Mn3ZnN in P21/m, No. 11 was studied in DFT-r2SCAN, where its total magnetization per formula unit equals 0.00 μB.
Gd2B in R-3m was studied in PBEsol+U (remark: another spin order may be lower), where its total magnetization per formula unit equals 15.93 μB.